DFT results

[PBEsol+D3(BJ)] ordered In0.25Ga0.75Se (P2/m): hole mass (harmonic mean over directions) = 0.254 m_e
[mBEEF] K5RbAu4BrCl (Imm2): hole mass (harmonic mean over directions) = 0.332 m_e, energy of mixing from Rb6Au4BrCl and K6Au4BrCl in the I4/mmm structure = 1.947 meV/atom